First-principles data

1. NaGdO₂ (space group I4₁/amd, #141): MACE-MPA-0 (machine-learned potential) unit cell volume (16 atoms) 233.4 Å³
2. corundum-type In₂O₃ (space group R3̄c, #167): GGA-PBEsol unit cell volume (hexagonal axes) 379.9 Å³, number of atoms in the cell 30, volume per atom 12.66 Å³
3. AlWMo (space group I4mm): GGA-PBEsol unit cell volume (Z = 2) 91.89 Å³, volume per atom 15.31 Å³
4. TiVInC (space group P6₃mc, #186): r²SCAN unit cell volume 113.1 Å³, number of atoms in the cell 8, volume per atom 14.14 Å³
5. Ta₃Nb₃Al₄ (space group Amm2, #38): GGA-PBE unit cell volume 343.0 Å³, number of atoms in the cell 20, volume per atom 17.15 Å³
6. CaPtO₂ (space group C2/m, #12): HSE unit cell volume 106.6 Å³, number of atoms in the cell 8
7. Cu₂GaAlO₄ (space group C2/m, #12): GGA-PBE unit cell volume 173.6 Å³, number of formula units Z 2, volume per atom 10.85 Å³
8. BrCl (space group Cmcm, #63): r2SCAN+D3(BJ) (remark: doubtful: it relaxed to a cell whose proportions differ from the given one's by over 8%) unit cell volume (Z = 4) 231.6 Å³, volume per atom 28.96 Å³
9. Cs₂(NO₃)Br (space group Pnma, #62): r2SCAN+rVV10 unit cell volume 686.8 Å³, number of atoms in the cell 28
10. TiZr₂Cu (space group P4mm, #99): vdW-DF3-opt2 unit cell volume (4 atoms) 72.99 Å³, volume per atom 18.25 Å³
11. SnSi₅P₆ (space group Cm, #8): rVV10 unit cell volume (24 atoms) 528.5 Å³, volume per atom 22.02 Å³
12. MnFe₂Co (space group I4/mmm, #139): SevenNet-l3i5 (machine-learned potential) unit cell volume 89.84 Å³, number of atoms in the cell 8, volume per atom 11.23 Å³